DFT results

crystal	symmetry	system	theory	remark	result
Ba2 F1 O3 Sc1	I4mm	O(F) center	r2SCAN with HSE06 band edges	further charges may be stable	zero phonon line (electron capture at charge 0) 4.07 eV; relaxation energy (electron capture at charge 0) 0.99 eV; mean phonon energy (electron capture at charge 0) 46 meV; lower bound on the Huang Rhys factor (electron capture at charge 0) 21.6; classical barrier to nonradiative capture (electron capture at charge 0) 2.40 eV; emission peak if radiative (electron capture at charge 0) 3.08 eV
Ag2 O9 Ti4	C2/m	Ag(Ti) center, on the 4i (0.3, 0, 0.61) site	r2SCAN with HSE06 band edges	further charges may be stable	zero phonon line (electron capture at charge -2) 2.05 eV; relaxation energy (electron capture at charge -2) 0.68 eV; mean phonon energy (electron capture at charge -2) 64 meV; lower bound on the Huang Rhys factor (electron capture at charge -2) 10.6; classical barrier to nonradiative capture (electron capture at charge -2) 0.70 eV; emission peak if radiative (electron capture at charge -2) 1.37 eV